DFT results

Al8SbP7 (space group F-43m)
functional: derived from HSE06, and from the study of doping limits (r2SCAN, against HSE06's band edges)
Fermi energy range ΔEF between the two doping limits: 2.90 eV